BaCaB2O5 (C2) by GGA-PBEsol → lowest zone-center optical phonon frequency (negative if imaginary) -34.97 cm^-1, average electronic part of the relative permittivity 3.102, directionally averaged long-wavelength refractive index 1.761
Co4ZrTaSi4 (Cmmm), (001)-plane biaxial strain: +0.8% by r²SCAN → lowest zone-center optical phonon frequency (negative if imaginary) 103.7 cm^-1
ZrTaNb (I4mm) by HSE → lowest zone-center optical phonon frequency (negative if imaginary) 127.0 cm^-1
D019 Ni3Sn by r²SCAN → lowest zone-center optical phonon frequency (negative if imaginary) 102.4 cm^-1
Ag2BC2 (I4/mmm), at the lattice parameters of Mg2BC2 by HSE12 → lowest zone-center optical phonon frequency (negative if imaginary) -31.26 cm^-1
La2Rh (Fm-3m) by optPBE-vdW → lowest zone-center optical phonon frequency (negative if imaginary) 85.26 cm^-1
B8 BaO, [1-100] axis strained uniaxially by -1.2% by WC → lowest zone-center optical phonon frequency (negative if imaginary) 84.52 cm^-1
Zn5S3Te2 (C2), [010] axis strained uniaxially by -1.5% by HSE → lowest zone-center optical phonon frequency (negative if imaginary) 75.14 cm^-1
CrB-type NbB (Cmcm), +1.5% biaxial strain in the (010) plane by PET-OMat-S (machine-learned potential) → lowest zone-center optical phonon frequency (negative if imaginary) 205.1 cm^-1
MnIr2Al (Fm-3m), at the lattice parameters of MnCo2Al by r²SCAN → lowest zone-center optical phonon frequency (negative if imaginary) 226.2 cm^-1
RbLiCl2 (P4/nmm) by r2SCAN+D3(BJ) → lowest zone-center optical phonon frequency (negative if imaginary) 41.37 cm^-1, average electronic part of the relative permittivity 2.475, directionally averaged long-wavelength refractive index 1.573, refractive index difference n_e − n_o -0.015
Ni4MgSb (C2/m) by GGA-PBEsol → lowest zone-center optical phonon frequency (negative if imaginary) -44.70 cm^-1
Mg2AgZn3 (R-3m) by GGA-PBEsol → lowest zone-center optical phonon frequency (negative if imaginary) 64.48 cm^-1
InGaBSb3 (Cm) by PET-MAD-S 1.6 (machine-learned potential) → lowest zone-center optical phonon frequency (negative if imaginary) 56.18 cm^-1
Cs2O8IBr (I-4m2), (001) biaxial strain, ε_∥ = +1.5%, ε_⊥ = 0 by r²SCAN → lowest zone-center optical phonon frequency (negative if imaginary) -37.52 cm^-1, average electronic part of the relative permittivity 2.404, directionally averaged long-wavelength refractive index 1.550, refractive index difference n_e − n_o -0.005
MgZn2S3 (P3m1) by PET-OMAD-S (machine-learned potential) → lowest zone-center optical phonon frequency (negative if imaginary) 37.45 cm^-1
Y3InO (Pm-3m) by LDA → lowest zone-center optical phonon frequency (negative if imaginary) 116.1 cm^-1
Mg2BeS3 (Cc) by HSE → lowest zone-center optical phonon frequency (negative if imaginary) 101.1 cm^-1
ReAlSn (P4/nmm) by GGA-PBEsol → lowest zone-center optical phonon frequency (negative if imaginary) 103.0 cm^-1
SrLa2Se2F4 (I4/mmm) by r²SCAN → lowest zone-center optical phonon frequency (negative if imaginary) 67.29 cm^-1
Er2CuAu (Fm-3m) by PET-OMat-S (machine-learned potential) → lowest zone-center optical phonon frequency (negative if imaginary) 59.95 cm^-1
TiPtPdZn (I-4m2) by GGA-PBEsol → lowest zone-center optical phonon frequency (negative if imaginary) 112.4 cm^-1
Zn2CdSe2Te (Cmc21) by r²SCAN → lowest zone-center optical phonon frequency (negative if imaginary) 40.79 cm^-1, average electronic part of the relative permittivity 6.842, directionally averaged long-wavelength refractive index 2.616
BaFBr (P-6m2) by GGA-PBEsol → lowest zone-center optical phonon frequency (negative if imaginary) 84.51 cm^-1, directionally averaged lattice thermal conductivity κ_L at 300 K 1.995 W m-1 K-1, 300 K lattice thermal conductivity (LTC) transverse to the c axis 2.238 W m-1 K-1, κ_L,c(300 K) 1.510 W m-1 K-1, Tr(κ_L)/3 at 300 K with zero isotopic mass variance 2.004 W m-1 K-1